At the r2SCAN+rVV10 level, In2ZnSeS3 (space group P1) shows a F_vib including zero-point energy at 50 K of 34 meV/atom, a F_vib including zero-point energy at 100 K of 29 meV/atom, a F_vib including zero-point energy at 200 K of 10 meV/atom, a F_vib including zero-point energy at 298 K of -20 meV/atom, a F_vib including zero-point energy at 600 K of -154 meV/atom and a F_vib including zero-point energy at 1000 K of -390 meV/atom. At the r2SCAN+U level, ScMnCa2O6 (space group P21/c) shows a PDOS(EF) of calcium 3d orbitals per eV per atom of Ca of 0.076, a PDOS(EF) of manganese 3d orbitals per eV per atom of Mn of 0.62, a PDOS(EF) of scandium 3d orbitals per eV per atom of Sc of 0.046 and a PDOS(EF) of oxygen 2p orbitals per eV per atom of O of 1.11. At the r²SCAN level, Pb substituting for In (site 3 of 3) in Ba2Mg3In4Al (space group P-4m2) (1 in 16) shows an electronic DOS in a window of about ±0.4 eV centered on the Fermi energy of 0.394 states/eV per atom. According to TASK, Hg5S4Te (space group I-4) has a median optical transition energy of 3.175 eV. According to r2SCAN+U, CeVSbO6 (space group P-31c) has an energy above hull (E_hull) of 64 meV/atom, a mass density of 5.92 g cm⁻³ and a spin-orbit-corrected formation energy per atom of -2.602 eV per atom. At the HSE06 with spin–orbit coupling level, free carriers (electrons) in ScAgSrS3 (space group P21/m) shows a maximum S²σ/τ at 300 K of 4.3 ×10¹⁰ W/(m K² s), a maximum S²σ/τ at 600 K of 11 ×10¹⁰ W/(m K² s) and a maximum S²σ/τ at 900 K of 18 ×10¹⁰ W/(m K² s). At the HSE06 level, Pb4H8N2S2 (space group C2/c) shows a computed bandgap energy of 2.20 eV. At the HSE06 level, InAuZr (space group F-43m) shows a high-frequency dielectric constant ε∞ of 19.7, a refractive index n of 4.44, a birefringence Δn of 0.000, a normal-incidence reflectivity from ε∞ of 0.400 and an electronic part of the polarisability (αel) of 13.9 Å³ per formula unit. At the r²SCAN level, ZnLa3O6 (space group Cmc21) shows a free-carrier plasma frequency of 0.33 eV, a r.m.s. Fermi speed of 0.68 ×10⁵ m/s, a figure of merit ρ0λ of 360 ×10⁻¹⁶ Ω m², a minimum unscreened plasma frequency of 0.20 eV, a Drude plasma energy (maximum over directions) of 0.44 eV and a resistivity–mean free path product along the best axis of 213 ×10⁻¹⁶ Ω m². According to SCAN+rVV10, AlMgBa4 (space group P4/mmm) has an electronic DOS in a window of about ±0.2 eV centered on the Fermi energy of 0.775 states/eV per atom. At the revPBE level, wurtzite AlN (space group P63mc) shows a second-order elastic constant C33 of 344 GPa, a second-order elastic constant C44 of 110 GPa and a second-order elastic constant C66 of 121 GPa. Measurements on it find a C33 of 390 GPa (wurtzite, 300 K), a C44 of 118 GPa and a C66 of 135 GPa (wurtzite, 300 K, obtained as (C11-C12)/2). At the r2SCAN with HSE06 band edges level, a beryllium monovacancy in wurtzite BeTe shows an ε(-1/0) − Ev of 0.15 eV, an Ec − ε(-1/0) of 2.76 eV, an ε(-2/-1) − Ev of 0.61 eV and an Ec − ε(-2/-1) of 2.31 eV. According to r²SCAN, Th6TcIn2 (space group P-62m) has an average Th Bader charge of 0.72 e, an average Tc Bader charge of -1.73 e and an average In Bader charge of -1.28 e. According to rev-vdW-DF2, BiSb2S3 (space group P-3m1) has an E_form of -0.27 eV per atom. According to r2SCAN+rVV10, CeNa2GeTe4 (space group P2/m) has an average Na Bader charge of 0.85 e, an average Ce Bader charge of 1.68 e, an average Ge Bader charge of 0.55 e and an average Te Bader charge of -0.98 e. According to r²SCAN, InLa12Si6 (space group Im-3) has a L* value of 80, an a* of -2, a CIELAB b* (+ yellow, − blue) of 7 and a chroma C* of 7.